Calculated properties

compound & symmetry & method & volume per atom [Å3/atom] \\
\hline
BAl$_{2}$N$_{3}$ & Cc, No. 9 & r²SCAN+SOC & 8.8 \\